epsilon-ZrH2 | r2SCAN meta-GGA | ρλ figure of merit along the worst transport axis: 19.8 ×10⁻¹⁶ Ω m²
BaAgI3 (C2/m) | PET-OMat-S (machine-learned potential) | bulk modulus K: 17 GPa
VCr2Ga (Ama2) | r2SCAN meta-GGA | vibrational Helmholtz energy A_vib at 50 K: 37 meV/atom | vibrational Helmholtz energy A_vib at 100 K: 35 meV/atom | vibrational Helmholtz energy A_vib at 200 K: 21 meV/atom | vibrational Helmholtz energy A_vib at 298 K: -4 meV/atom | vibrational Helmholtz energy A_vib at 600 K: -121 meV/atom | vibrational Helmholtz energy A_vib at 1000 K: -335 meV/atom
BeOsPb (I4mm) | GGA-PBEsol | volume per atom: 15.6 Å³/atom
Sm2O2(CN2) (P-3m1), interstitial Sm | DD-RSH-CAM (remark: further charges may be stable; 4f levels left out) | (3+/2+) defect level above the top of the valence band: 3.46 eV | (3+/2+) defect level below the bottom of the conduction band: 2.64 eV | (2+/1+) defect level above the top of the valence band: 3.83 eV | (2+/1+) defect level below the bottom of the conduction band: 2.27 eV | (1+/0) defect level above the top of the valence band: 4.71 eV | (1+/0) defect level below the bottom of the conduction band: 1.39 eV
Li8CeO6 (R-3), electrons | r2SCAN + SOC (remark: The electrons are so heavy that they may hop rather than move in bands, which the calculation assumes) | Seebeck coefficient S at T = 300 K and doping concentration 1e+18 cm⁻³: -824 uV/K | Seebeck coefficient S at T = 300 K and doping concentration 1e+19 cm⁻³: -626 uV/K | Seebeck coefficient S at T = 300 K and doping concentration 1e+20 cm⁻³: -427 uV/K | Seebeck coefficient S at T = 300 K and doping concentration 1e+21 cm⁻³: -223 uV/K
C6H6BIO2 (P-1) | r2SCAN+rVV10 | average volume of carbon atoms by Bader partitioning: 12.0 Å³ | average volume of hydrogen atoms by Bader partitioning: 5.2 Å³ | average volume of boron atoms by Bader partitioning: 2.1 Å³ | average volume of oxygen atoms by Bader partitioning: 17.1 Å³ | average volume of iodine atoms by Bader partitioning: 45.8 Å³
Ag4Hg5Al (P4/mmm) | MACE-MPA-0 (machine-learned potential) (remark: without LO-TO splitting) | top zone-centre optical mode: 136 cm⁻¹
LaAsO3 (R3m) | r2SCAN meta-GGA | Bader partial charge averaged over La sites: 2.22 e | Bader partial charge averaged over As sites: 1.71 e | Bader partial charge averaged over O sites: -1.31 e
Mg2ZnGa (P21/m) | r2SCAN meta-GGA | R(450 nm): 79 % | R(550 nm): 72 % | R(633 nm): 75 % | R(650 nm): 74 %
AuMo on amorphous SiO2 | r2SCAN with HSE06 band edges (remark: a learned potential made the glass; doubtful) | φ_Bp: 4.98 eV
CdZrF6 (R-3) | mBEEF | formation enthalpy: -3.43 eV/atom